Simulation summary

MnNi3Cu3 (space group I4mm) by PBEsol (remark: another spin order may be lower) → net magnetic moment 4.34 μB per formula unit
FeAuF6 (space group R-3) by PBEsol → magnetic moment 3.00 μB/formula unit
Pt$_{6}$In$_{4}$B (space group R$\bar{3}$m) by r²SCAN → magnetic moment per formula unit 0.00 μB
FeSi$_{2}$ (space group I4/mmm) by optB88-vdW (remark: another spin order may be lower) → total spin moment 0.65 μB/formula unit
Hf3Zr3FeBi2 (space group P-62m) by r²SCAN → total spin moment per formula unit 0.00 μB
PbSi$_{29}$N$_{40}$ (space group Pm) by r²SCAN → magnetic moment 0.00 μB/formula unit
HfTaMnAu$_{9}$ (space group I4/mmm) by PBEsol (remark: another spin order may be lower) → total spin moment 5.19 μB/formula unit
GaSnSbSe$_{5}$ (space group C2/m) by r2SCAN+rVV10 → magnetic moment per formula unit 0.00 μB
BaVSe$_{3}$ (space group Cmc2$_{1}$) by r2SCAN+rVV10 → net magnetic moment 1.0 μB/formula unit
Na$_{2}$Bi$_{4}$O$_{7}$ (space group C2/c) by r²SCAN → total magnetic moment per formula unit 0.00 μB
Sr$_{2}$MnTiO$_{6}$ (space group Fm$\bar{3}$m) by r2SCAN+U → net magnetic moment 0.00 μB per formula unit
EuSrHfSnO$_{6}$ (space group F$\bar{4}$3m) by PBE (remark: another spin order may be lower) → magnetic moment 7.0 μB per formula unit